Crystal, Space group, Functional, Result
rhombohedral CsRbSn2O3, R-3m, hybrid DFT (HSE06), conventional cell volume (hexagonal axes) 535.2 Å³; number of formula units Z 3
niggliite (PtSn), -, DFT (r2SCAN), unit cell volume 81.37 Å³; number of atoms in the cell 4
Zr2PtGe2, C2/m, PET-MAD-S 1.6 (machine-learned potential), volume of the conventional unit cell 363.6 Å³; number of atoms in the cell 20
tetragonal Mo2Co, I4/mcm, SevenNet-0 (machine-learned potential), unit cell volume 170.5 Å³; number of formula units Z 4